formula & symmetry & theory & result \\
\hline
ordered Hf$_{0.5}$Zr$_{0.5}$CrN$_{2}$ & No. 25 & MACE-MPA-0 (machine-learned potential) & cell volume 79.98 Å³; number of atoms in the cell 8 \\
IrKS$_{6}$Sn$_{2}$ & No. 193 & r2SCAN & volume of the unit cell (20 atoms) 549.6 Å³ \\
CuO & No. 131 & r2SCAN+U+rVV10 & volume of the unit cell (4 atoms) 42.76 Å³ \\
MoPt & No. 123 & r2SCAN & unit cell volume (Z = 1) 30.38 Å³ \\